DFT results

formula & space group & method & mean interband ε2 from 800 to 2500 nm \\
\hline
Nb$_{3}$AuC & No. 63 & r²SCAN & 44 \\
Hf$_{2}$NbBi & No. 123 & r²SCAN & 28 \\
Ca2Rh5B2Sb & P4/mbm & r²SCAN & 28 \\
TiIrAu & No. 12 & r²SCAN & 29 \\
Zr2SnSb3 & P-4m2 & r²SCAN & 20 \\
Ta$_{3}$VCr$_{7}$Al & No. 156 & r²SCAN & 52 \\
Hf$_{4}$VFe$_{5}$ & No. 123 & r²SCAN & 34 \\
Ba2Pd5Sb & I4mm & r²SCAN & 14 \\
TiAgAl$_{2}$ & No. 123 & r²SCAN & 26 \\
Ba$_{3}$Pd$_{2}$P$_{2}$ & No. 71 & r2SCAN+rVV10 & 8.0 \\
CaHgSn & No. 186 & r²SCAN & 16 \\
Pd$_{4}$Ga$_{3}$Al & No. 146 & r²SCAN & 31 \\
ScTi2Sn & Cmcm & r²SCAN & 34 \\
Sc3IrAl3Si2 & P-62m & r²SCAN & 15 \\
Ti$_{3}$MnIr$_{2}$ & No. 123 & r²SCAN & 25 \\
Sc$_{6}$SnTe$_{5}$ & No. 12 & r2SCAN+rVV10 & 5.2 \\